Calculations on HgAg2I2(100) surface (C2/m) with band alignment in G0W0 (on r2SCAN's bands) (remark: about 0.3 eV more on a face of like energy) yield a surface ionisation energy by G0W0 of 6.22 eV and a surface electron affinity by G0W0 at the most stable face of 4.50 eV.